formula, symmetry, case, functional, result
Mn2FeCo3Si2, R3m, -, r2SCAN, bulk modulus K 188 GPa
Y4CoAu3, "P4/mmm, No. 123", -, r2SCAN, wavelength of the reflectance dip 480 nm; minimum reflectance of the dip 34 %
Rb2CdO2, Pbcn, electrons, r2SCAN with spin–orbit coupling, largest ratio of power factor to scattering time at 300 K 2.6 ×10¹⁰ W/(m K² s); largest ratio of power factor to scattering time at 600 K 7.1 ×10¹⁰ W/(m K² s); largest ratio of power factor to scattering time at 900 K 13 ×10¹⁰ W/(m K² s)
CaIn5O8, F-43m, -, r2SCAN, interband imaginary permittivity ε″ at 0.5 eV 0.00; interband imaginary permittivity ε″ at 0.75 eV 0.00; interband imaginary permittivity ε″ at 1 eV 0.01; interband imaginary permittivity ε″ at 1.25 eV 3.4; interband imaginary permittivity ε″ at 1.5 eV 2.4; interband imaginary permittivity ε″ at 2 eV 0.97